Computed values

## AlB2-type TiB2
BLYP results
unit cell volume (Z = 1): 26.65 Å³

## Ga3As2N5 (I-4m2)
r²SCAN results
cell volume V (20 atoms): 260.7 Å³

## RhPtAuIn (Pmmm)
r²SCAN results
unit cell volume (4 atoms): 65.56 Å³

## Ca2HfS4 (I4/mmm)
PET-OMat-S (machine-learned potential) results
volume of the conventional unit cell: 344.6 Å³
number of atoms in the cell: 14
volume per atom: 24.61 Å³

## Sc2HCl (P3m1)
r²SCAN results
volume of the conventional unit cell: 64.72 Å³
number of atoms in the cell: 4
volume per atom: 16.18 Å³

## Zr3Pt3Sb4 (I-43d)
r²SCAN+rVV10 results
conventional cell volume (Z = 4): 834.0 Å³

## Ti3NbAl2C2 (P3m1)
PET-OMat-S (machine-learned potential) results
unit cell volume: 113.6 Å³
number of formula units Z: 1
volume per atom: 14.20 Å³

## RbTlS (P3m1)
LDA results
unit-cell volume (3 atoms): 93.10 Å³

## Ru2Ga2Ge6Te3 (P-6m2)
r²SCAN results
conventional cell volume: 299.5 Å³
number of atoms in the cell: 13

## LaGaSe2 (Pm)
r²SCAN+rVV10 results
unit cell volume: 98.56 Å³
number of formula units Z: 1
volume per atom: 24.64 Å³

## Hf5Se4 (I4/m)
TM results
cell volume: 370.4 Å³
number of atoms in the cell: 18
volume per atom: 20.58 Å³

## CrMn4Co3 (P4/mmm)
r²SCAN results
cell volume V (Z = 1): 96.24 Å³
volume per atom: 12.03 Å³